Calculations on rhombohedral Rb2Na2ZnP2 [R-3m, no. 166] with DFT (r2SCAN) yield a unit cell volume (hexagonal axes) of 669.9 Å³ and a number of formula units Z of 3. Calculations on BeCdSi2P4 [I-42m] with DFT (PBE) yield a unit cell volume of 304.0 Å³ and a number of atoms in the cell of 16. With r2SCAN+D3(BJ), we obtain for CHP5O3 [Cc] a unit cell volume of 567.1 Å³ and a number of formula units Z of 4. With r2SCAN+rVV10, we obtain for monoclinic La6GeP2S3 [C2/m, no. 12] a unit cell volume (24 atoms) of 649.2 Å³. With PET-MAD-S 1.6 (machine-learned potential), we obtain for In2GaAlN4 [P3m1] a unit cell volume (8 atoms) of 105.3 Å³ and a volume per atom of 13.17 Å³. Calculations on tetragonal BaGaGeF [P4/nmm, no. 129] with HSE03 yield a unit cell volume of 179.3 Å³ and a number of formula units Z of 2. Calculations on LiAgAl2S4 [I-4] with DFT (r2SCAN) yield a unit cell volume of 328.5 Å³ and a number of formula units Z of 2. With DFT (PBE), we obtain for tetragonal IrNi3Si8 [P4/mmm, no. 123] a unit cell volume (Z = 1) of 167.1 Å³. Calculations on orthorhombic K2CaSi4 [Pmmn, no. 59] with hybrid DFT (HSE06) yield a unit cell volume (Z = 2) of 405.7 Å³. Calculations on orthorhombic Sn2SeS [Pmc2_1, no. 26] with r2SCAN+rVV10 yield a unit cell volume of 207.6 Å³ and a number of formula units Z of 2. With PET-OMat-S (machine-learned potential), we obtain for monoclinic Hf6Al3C2N [C2/m, no. 12] a unit cell volume (24 atoms) of 394.0 Å³ and a volume per atom of 16.41 Å³. With DFT (r2SCAN), we obtain for tetragonal Ca5MgCu [P4/mmm, no. 123] a unit cell volume of 234.8 Å³, a number of atoms in the cell of 7 and a volume per atom of 33.54 Å³.